SrCdS2O8 (space group R-3)
functional: DFT-r2SCAN
minimum optical phonon frequency ω_min at the Γ point (imaginary modes negative): 76.89 cm^-1
⟨ε_∞⟩: 2.810
orientationally averaged refractive index in the long-wavelength limit: 1.676
birefringence (n_e − n_o): -0.012

ordered BaHf0.5Zr0.5N2 (space group P4mm), at 600 K
functional: DFT-r2SCAN
wavenumber below which vibrational modes carry 50% of the heat current: 74 cm^-1
wavenumber below which vibrational modes carry 90% of the heat current: 471 cm^-1

D023-ZrGa3 (space group I4/mmm), dilute Sn solute
functional: DFT-r2SCAN
remark: it replaces Ga
solution enthalpy at the solid solubility limit: 0.33 eV
ΔV on adding the solute: 7.5 Å³ per solute atom

NaYCd2O4 (space group I4/mmm)
functional: r2SCAN shifted to the HSE06 gap
refractive index perpendicular to the c axis at 589 nm: 2.10
real part of the refractive index for E ∥ c at 589 nm: 2.13

Mg5Pd4Au (space group P4/mmm)
functional: DFT-r2SCAN
B_0: 101 GPa

SrCu2F6 (space group P-31m)
functional: r2SCAN0
largest atomic spin magnetic moment: 0.849 Bohr magnetons

Li3InF6 (space group P2_1/c)
functional: DFT-r2SCAN
hole effective mass along [010]: 4.5 m₀
hole effective mass at 5° from the c axis: 11 m₀
hole effective mass at 5° from the normal to the bc plane: 22 m₀

Ni5PtZn2 (space group Cmmm)
functional: DFT-r2SCAN
total magnetic moment per atom: 0.4 μB per atom

ScHfNi4Ga2 (space group P-6m2)
functional: DFT-r2SCAN
Ga 4s electron count per atom (filled states): 1.2
barycentre of the filled part of the Ga 4s band referenced to the Fermi energy: -7.19 eV
Ga 4p electron count per atom (filled states): 2.6
barycentre of the filled part of the Ga 4p band referenced to the Fermi energy: -3.19 eV

ordered Mg0.6Cd0.4BeTe2 (space group P1)
functional: DFT-HSE06
computed E_g (direct): 3.10 eV
computed band gap in the presence of spin-orbit coupling: 2.69 eV

ordered Hf0.5Zr0.5S2 (space group C2/m)
functional: r2SCAN and r2SCAN+rVV10
ε(0): 28

PrPdP (space group P63/mmc)
functional: DFT-r2SCAN
ρλ product along the least favorable axis: 79.6 ×10⁻¹⁶ Ω m²

HfSn2S3Se3 (space group R3)
functional: r2SCAN+D3(BJ)-ATM
computed band gap: 0.7 eV

ZrV2Te4 (space group Cm)
functional: DFT-PBEsol
largest atomic spin magnetic moment: 2.010 Bohr magnetons

Co7Pt3 (space group C2/m)
functional: DFT-r2SCAN
shortest Co–Co distance: 2.52 Å
minimum cobalt–platinum bond distance d_min: 2.53 Å

HfRhPd2 (space group P4/mmm)
functional: DFT-r2SCAN
volume-normalised absorption cross-section of a small spherical particle in water over 400–700 nm: 6.7 μm²/μm³
volume-normalised absorption cross-section of a small spherical particle in water over 700–1350 nm: 5.2 μm²/μm³